{"compound": "lanthanum zinc nitride La3ZnN", "space_group": "R-3c", "method": "r2SCAN+rVV10", "permittivity at 633 nm (ε1)": -2.1, "permittivity at 633 nm (ε2)": 18}
{"compound": "CaCu2Zn5", "space_group": "Immm", "method": "r2SCAN", "colour CIELAB (L*)": 93, "colour CIELAB (a*)": -2, "colour CIELAB (b*)": 7, "colour CIELAB (C*)": 7}